## Cs2 O12 Po3 Ti1 in No. 166
r2SCAN results
E above hull: 62 meV/atom
E_coh: 3.96 eV/atom
mass density: 6.34 g/cm^3
energy of formation including the spin-orbit interaction: -1.249 eV/atom

## C15H12Br2N2 in No. 2
r2SCAN+rVV10 results
E above hull: 298 meV/atom
E_coh: 5.01 eV/atom
mass density: 1.91 g/cm^3